Compound & Symmetry & Theory & Logarithmic average phonon frequency ω$_{log}$ [meV] & London penetration depth λ$_{L}$ in the clean limit [nm] & Intrinsic coherence length ξ$_{0}$ [nm] & Superconducting gap anisotropy on the Fermi surface [%] & Electron–phonon coupling constant times mean square phonon energy [meV²] \\
\hline
LaAgCd & P$\bar{6}$2m & PBEsol & 8.7 & 75 & 125 & 35 & 67 \\